Task: estimate the HSE result for rhombohedral Ba<sub>2</sub>HfPoO<sub>6</sub> in R-3.
Answer: conventional cell volume (hexagonal axes) 470.1 Å³ and number of formula units Z 3

Task: estimate the HSE result for Y5FeAg4 in P4/mmm (remark: doubtful).
Answer: unit-cell volume 240.1 Å³ and number of atoms in the cell 10

Task: estimate the r2SCAN+U result for monoclinic CoICl in Cc.
Answer: unit cell volume 408.4 Å³ and number of atoms in the cell 12

Q: What does SevenNet-0 (machine-learned potential) give for Ba2RuO2Se2 in C2/m?
A: The volume of the unit cell is 323.1 Å³ and the number of formula units Z is 2.

Q: What does r2SCAN+rVV10 give for In5SnSb3Te in P1?
A: The cell volume (Z = 1) is 351.5 Å³.

Task: estimate the r²SCAN result for rhombohedral CsLaSSe in R3m.
Answer: unit cell volume (hexagonal axes) 415.7 Å³, number of formula units Z 3 and volume per atom 34.65 Å³

Q: What does GGA-PBEsol give for hexagonal TaMoN<sub>2</sub> in P-6m2?
A: The unit cell volume (8 atoms) is 81.53 Å³.

Q: What does PET-OMAD-S (machine-learned potential) give for trigonal PtAu in P-3m1?
A: The cell volume V (Z = 2) is 63.92 Å³.

Task: estimate the r²SCAN result for Cu2In2Te3S in C2.
Answer: unit cell volume 444.8 Å³, number of atoms in the cell 16 and volume per atom 27.80 Å³

Task: estimate the OFR2 result for V2FeW in P4/mmm.
Answer: unit cell volume 51.73 Å³ and number of atoms in the cell 4

Q: What does LDA give for tetragonal TaF<sub>4</sub> in I4/mmm?
A: The cell volume V (Z = 2) is 120.1 Å³.

Task: estimate the GGA-PBEsol result for trigonal PdCuSb<sub>2</sub> in P-3m1.
Answer: conventional cell volume (4 atoms) 78.46 Å³

Q: What does r²SCAN give for SrSnHf2O6 in P4/mmm?
A: The cell volume V (10 atoms) is 138.4 Å³.

Q: What does r²SCAN give for tetragonal CsAgS in P4/nmm?
A: The unit-cell volume (Z = 2) is 168.6 Å³.

Q: What does r2SCAN+rVV10 give for monoclinic CuCoO<sub>2</sub>(OH)<sub>2</sub> in Pm?
A: The volume of the conventional unit cell is 57.68 Å³ and the number of atoms in the cell is 8.

Q: What does PBE+U give for monoclinic Mg<sub>2</sub>MnMoO<sub>6</sub> in P2<sub>1</sub>/c?
A: The unit cell volume (20 atoms) is 218.6 Å³.

Task: estimate the GGA-PBEsol result for InAlN2 in P3m1.
Answer: unit cell volume 103.3 Å³ and number of formula units Z 2

Q: What does r2SCAN+rVV10 give for orthorhombic Ba<sub>3</sub>MgTl in Cmcm?
A: The conventional cell volume (Z = 4) is 874.4 Å³.

Q: What does HSE06+D3 give for rhombohedral Cd<sub>4</sub>ZnTe<sub>5</sub> in R3m?
A: The conventional cell volume (hexagonal axes) is 967.8 Å³, the number of atoms in the cell is 30 and the volume per atom is 32.26 Å³.

Q: What does GGA-PBEsol give for bcc Fe?
A: The conventional cell volume (2 atoms) is 22.01 Å³.

Task: estimate the r²SCAN result for orthorhombic HfGeSi<sub>2</sub>O<sub>8</sub> in Cmm2.
Answer: conventional cell volume (Z = 2) 223.7 Å³

Task: estimate the PET-OMat-S (machine-learned potential) result for tetragonal HfZr<sub>2</sub>NbO<sub>8</sub> in P-4m2.
Answer: unit cell volume 135.8 Å³ and number of atoms in the cell 12

Q: What does vdW-DF-C09 give for orthorhombic Ga<sub>2</sub>S<sub>2</sub>ClI in Pmm2?
A: The volume of the unit cell is 141.0 Å³, the number of formula units Z is 1 and the volume per atom is 23.51 Å³.

Task: estimate the r2SCAN+U result for rhombohedral CrSb<sub>3</sub>O<sub>6</sub> in R3c.
Answer: unit cell volume (hexagonal axes) 976.2 Å³ and number of formula units Z 6

Task: estimate the SevenNet-0 (machine-learned potential) result for tetragonal Lu<sub>4</sub>N<sub>3</sub> in I4/mmm.
Answer: unit cell volume 218.5 Å³ and number of formula units Z 2

Q: What does GGA-PBEsol give for orthorhombic CaThF<sub>6</sub> in Cmmm?
A: The unit cell volume is 401.3 Å³ and the number of formula units Z is 4.

Q: What does GGA-PBEsol give for trigonal SnSi<sub>3</sub> in P3m1?
A: The unit-cell volume is 93.13 Å³, the number of formula units Z is 1 and the volume per atom is 23.28 Å³.

Q: What does HSE give for RhCo3 in P-6m2?
A: The conventional cell volume is 50.09 Å³ and the number of formula units Z is 1.

Q: What does r²SCAN give for B19 AuCd?
A: The unit cell volume is 75.49 Å³, the number of formula units Z is 2 and the volume per atom is 18.87 Å³.

Task: estimate the GGA-PBEsol result for GaAl6P3As4 in C2/m.
Answer: volume of the conventional unit cell 483.0 Å³ and number of atoms in the cell 28

Task: estimate the GGA-PBEsol result for MoAu2Cu in P4mm.
Answer: unit cell volume (Z = 1) 60.45 Å³ and volume per atom 15.11 Å³

Q: What does GGA-PBEsol give for tetragonal KYCdN<sub>2</sub> in P-4m2?
A: The unit cell volume is 109.1 Å³ and the number of formula units Z is 1.